Calculated properties

With r2SCAN, we obtain for MoMn2Ga intermetallic (space group Fm-3m, No. 225) (remark: doubtful) a C12 of 119.9 GPa, a C44 of 109.2 GPa, a maximum local spin moment of 3.490 Bohr magnetons and a VRH Poisson's ratio of 0.323.
Calculations on CaNi2GeSi (space group P4/nmm, No. 129) (at the lattice parameters of CaPt2GeSi) with PBEsol (remark: doubtful) yield a C12 of 11.76 GPa.